Computed values

Formula, Space group, Theory, Remark, Result
AgNi2SbTe4, I-42m, SevenNet-l3i5 (machine-learned potential), -, cell volume (Z = 2) 451.6 Å³; volume per atom 28.23 Å³
Al2Ag2S3O, C2, DFT-PBEsol, -, cell volume 317.1 Å³; number of formula units Z 2
FeSb2 (iron diantimonide), Pnnm, DFT-r2SCAN, -, cell volume 126.3 Å³; number of formula units Z 2; volume per atom 21.05 Å³
Li2NaAgS2, P-4m2, DFT-PBE, -, cell volume 113.3 Å³; number of formula units Z 1
ZrTi3C4, Pmmm, OFR2, -, cell volume 86.72 Å³; number of atoms in the cell 8
BiAu2LaS4, P2/m, DFT-PBEsol, -, cell volume 174.8 Å³; number of atoms in the cell 8
GaV4SiC2, P-6m2, DFT-PBEsol, -, cell volume (Z = 1) 90.40 Å³
TbPt4In, F-43m, DFT-r2SCAN, -, cell volume (24 atoms) 437.0 Å³
LaIrSbO6, P-31c, SevenNet-l3i5 (machine-learned potential), -, cell volume 256.7 Å³; number of atoms in the cell 18; volume per atom 14.26 Å³
AgLiB2H8, P3m1, DFT-PBEsol, -, cell volume (12 atoms) 114.8 Å³
GaNb2B, P63/mmc, BEEF-vdW, -, cell volume (8 atoms) 122.6 Å³
ZrCu2P2, P-3m1, PET-MAD-S 1.6 (machine-learned potential), -, cell volume (5 atoms) 77.18 Å³; volume per atom 15.44 Å³
V2BaSe4, I422, DFT-r2SCAN, -, cell volume 414.7 Å³; number of atoms in the cell 14
inverse perovskite SnCa3O, -, optPBE-vdW, -, cell volume (Z = 1) 113.3 Å³
Ga2RhRu, Fm-3m, HISS, -, cell volume (Z = 4) 210.8 Å³
AlGaPd6, P4/mmm, DFT-r2SCAN, -, cell volume 116.6 Å³; number of atoms in the cell 8
NbTaNa2O6, P4/mmm, MACE-MPA-0 (machine-learned potential), -, cell volume 127.5 Å³; number of formula units Z 1; volume per atom 12.75 Å³
GeSSe, Cc, PET-OMat-S+D3(BJ) (machine-learned potential), doubtful: it relaxed to a cell whose proportions differ from the given one's by over 8%, cell volume 294.2 Å³; number of formula units Z 4; volume per atom 24.52 Å³
V2CaO5, Pmmn, r2SCAN+U, -, cell volume (Z = 2) 199.8 Å³
Al3GaZn6O12, Cm, SevenNet-l3i5 (machine-learned potential), -, cell volume (44 atoms) 487.3 Å³; volume per atom 11.07 Å³
MnMgCl4, P2/c, r2SCAN+U, -, cell volume 285.0 Å³; number of atoms in the cell 12
AlMg3Pd4, I4/mmm, DFT-r2SCAN, -, cell volume 244.4 Å³; number of atoms in the cell 16; volume per atom 15.27 Å³
Al2W3O12 (aluminum tungstate), Pbcn, r2SCAN+U, -, cell volume 1048 Å³; number of atoms in the cell 68; volume per atom 15.41 Å³
CuSiO3, R-3, PET-OMat-S (machine-learned potential), -, cell volume (hexagonal axes) 275.4 Å³; number of atoms in the cell 30; volume per atom 9.181 Å³
In3BNAs3, Cm, DFT-PBEsol, -, cell volume 337.4 Å³; number of atoms in the cell 16
CuMo, Pnma, EAM (force field), doubtful: it relaxed to a cell whose proportions differ from the given one's by over 8%, cell volume 225.6 Å³; number of formula units Z 8
PtSn3S4Se4, P3m1, SCAN+rVV10, doubtful: the cell isn't fully relaxed, cell volume (Z = 1) 280.6 Å³
NiYGe, Pnma, DFT-r2SCAN, -, cell volume 211.6 Å³; number of formula units Z 4
Li4CaAs2, R-3m, DFT-r2SCAN, -, cell volume (hexagonal axes) 375.3 Å³; number of atoms in the cell 21
B1 silver(I) bromide, -, r2SCAN-L, -, cell volume 196.8 Å³; number of atoms in the cell 8
MnCuCs2I5Cl, Fmm2, DFT-r2SCAN, -, cell volume (40 atoms) 1548 Å³
NaCsPo, P4/nmm, DFT-r2SCAN, -, cell volume 260.4 Å³; number of atoms in the cell 6